DFT results

Na$_3$Bi$_2$ScTe$_6$ (space group C2/m) was studied in r2SCAN+rVV10, where its avg. Bader vol. (Na) equals 10.3 Å³, its avg. Bader vol. (Bi) equals 25.9 Å³, its avg. Bader vol. (Sc) equals 12.2 Å³ and its avg. Bader vol. (Te) equals 46.3 Å³. TmRu2Ge2 (space group I4/mmm) was studied in r²SCAN, where its avg. Bader vol. (Tm) equals 15.7 Å³, its avg. Bader vol. (Ru) equals 18.9 Å³ and its avg. Bader vol. (Ge) equals 16.5 Å³. Within r2SCAN+rVV10, Ca2Au2Bi (space group P4/mbm) is found to have an avg. Bader vol. (Ca) of 13.6 Å³, an avg. Bader vol. (Au) of 29.8 Å³ and an avg. Bader vol. (Bi) of 36.0 Å³. HgCd$_2$PuO$_6$ (space group P1) was studied in r2SCAN+U, where its avg. Bader vol. (Hg) equals 19.9 Å³, its avg. Bader vol. (Cd) equals 15.6 Å³, its avg. Bader vol. (Pu) equals 14.1 Å³ and its avg. Bader vol. (O) equals 13.9 Å³. Within r²SCAN, La5Ni2Ge (space group I4/mcm) is found to have an avg. Bader vol. (La) of 26.2 Å³, an avg. Bader vol. (Ni) of 23.9 Å³ and an avg. Bader vol. (Ge) of 34.2 Å³. Within r²SCAN, Ti$_5$ZnGa$_4$ (space group P4/mmm) is found to have an avg. Bader vol. (Ti) of 12.0 Å³, an avg. Bader vol. (Zn) of 18.4 Å³ and an avg. Bader vol. (Ga) of 19.1 Å³. Within r²SCAN, Sc$_3$MnIr$_4$ (space group P4/mmm) is found to have an avg. Bader vol. (Sc) of 9.3 Å³, an avg. Bader vol. (Mn) of 10.1 Å³ and an avg. Bader vol. (Ir) of 22.4 Å³. Within r2SCAN+rVV10, Rb$_3$CaHg$_2$Br$_9$ (space group P$\bar{3}$m1) is found to have an avg. Bader vol. (Rb) of 32.8 Å³, an avg. Bader vol. (Ca) of 13.1 Å³, an avg. Bader vol. (Hg) of 20.1 Å³ and an avg. Bader vol. (Br) of 40.3 Å³. zircon-type ErPO$_4$ was studied in r²SCAN, where its avg. Bader vol. (Er) equals 11.9 Å³, its avg. Bader vol. (P) equals 2.7 Å³ and its avg. Bader vol. (O) equals 13.8 Å³. V$_6$Mn$_2$Al (space group C2/m) was studied in r²SCAN, where its avg. Bader vol. (V) equals 12.5 Å³, its avg. Bader vol. (Mn) equals 15.6 Å³ and its avg. Bader vol. (Al) equals 13.1 Å³. Within r²SCAN, Ba$_6$MgIn (space group I4/mmm) is found to have an avg. Bader vol. (Ba) of 52.6 Å³, an avg. Bader vol. (Mg) of 50.2 Å³ and an avg. Bader vol. (In) of 60.3 Å³. Within r2SCAN+rVV10, La$_4$SiAs$_2$ (space group I$\bar{4}$2d) is found to have an avg. Bader vol. (La) of 24.2 Å³, an avg. Bader vol. (Si) of 33.3 Å³ and an avg. Bader vol. (As) of 32.8 Å³. Within r²SCAN, KCoC4O4 (space group C2/c) is found to have an avg. Bader vol. (K) of 21.5 Å³, an avg. Bader vol. (Co) of 13.4 Å³, an avg. Bader vol. (C) of 12.9 Å³ and an avg. Bader vol. (O) of 19.7 Å³. Within r2SCAN+rVV10, Na$_4$YNp$_3$Se$_8$ (space group R$\bar{3}$m) is found to have an avg. Bader vol. (Na) of 9.6 Å³, an avg. Bader vol. (Y) of 15.4 Å³, an avg. Bader vol. (Np) of 21.9 Å³ and an avg. Bader vol. (Se) of 37.6 Å³. Within r²SCAN, rock salt YAs (space group Fm$\bar{3}$m) is found to have an avg. Bader vol. (Y) of 15.6 Å³ and an avg. Bader vol. (As) of 33.8 Å³. NiPd2Cu6 (space group C2/m) was studied in r²SCAN, where its avg. Bader vol. (Ni) equals 11.2 Å³, its avg. Bader vol. (Pd) equals 15.4 Å³ and its avg. Bader vol. (Cu) equals 11.3 Å³.